K2LiCoH6 (Fm-3m); GGA-PBEsol; unit cell volume (40 atoms) 437.2 Å³
K4MgF5 (I4/m); r²SCAN; cell volume V 394.6 Å³; number of formula units Z 2
In2Ga3BSb6 (Pmm2); PET-MAD-S 1.6 (machine-learned potential); unit cell volume 344.7 Å³; number of atoms in the cell 12
MgScRhPt (F-43m); PET-MAD-S 1.6 (machine-learned potential); volume of the conventional unit cell (Z = 4) 255.0 Å³
CuV2O6 (P-1); r²SCAN; cell volume 110.4 Å³; number of atoms in the cell 9
Cs2CaCl4 (I4/mmm); WC; cell volume (14 atoms) 481.2 Å³; volume per atom 34.37 Å³
Be8Ge8As3P12N (C2); r2SCANh; unit cell volume 1098 Å³; number of formula units Z 2
BeSO4 (I-4); rev-vdW-DF2; unit cell volume (Z = 2) 139.1 Å³; volume per atom 11.59 Å³
TiCu2Al3 (P4/mmm); rSCAN; volume of the unit cell (6 atoms) 83.61 Å³
W2CoPtP2 (Pmn2_1); GGA-PBE; unit cell volume 162.4 Å³; number of formula units Z 2
ScGeSbTe4 (R3m); rev-vdW-DF2; unit-cell volume (hexagonal axes, Z = 3) 629.5 Å³
MnCr3Te4 (P-42m); r²SCAN; volume of the conventional unit cell 236.8 Å³; number of atoms in the cell 8
LiLaAsH (P-6m2); r²SCAN; conventional cell volume (4 atoms) 67.32 Å³
AgCu2GaSe4 (I-42m); PET-OMat-S (machine-learned potential); unit cell volume 368.2 Å³; number of atoms in the cell 16
RbKSe (P4/nmm); GGA-PBEsol; volume of the conventional unit cell 216.5 Å³; number of formula units Z 2; volume per atom 36.09 Å³
KMn3Fe2O8(OH)3 (Cmc2_1); r2SCAN+U; cell volume V (80 atoms) 771.2 Å³; volume per atom 9.640 Å³
Mo2CrN (P6_3/mmc); PET-OMat-S (machine-learned potential); unit cell volume 100.9 Å³; number of formula units Z 2; volume per atom 12.61 Å³
Zr2Si3C5 (R3m); GGA-PBE; volume of the conventional unit cell (hexagonal axes) 385.5 Å³; number of atoms in the cell 30; volume per atom 12.85 Å³
CaY5Rh6 (Immm); r²SCAN; unit cell volume (Z = 2) 475.9 Å³
Mg2LiAlSe4 (Cm); r²SCAN; unit cell volume 396.6 Å³; number of formula units Z 2; volume per atom 24.79 Å³
Rb2Mg3GeP4 (C222); r2SCAN+rVV10; volume of the unit cell (Z = 2) 503.2 Å³
HfZrSn2O8 (P-4m2); GGA-PBEsol; cell volume 167.9 Å³; number of formula units Z 1; volume per atom 13.99 Å³
AgLi2F3 (I4/mmm); GGA-PBEsol; conventional cell volume (12 atoms) 139.9 Å³
PbSn4Se5 (R-3m); r²SCAN; cell volume (hexagonal axes, Z = 3) 831.1 Å³; volume per atom 27.70 Å³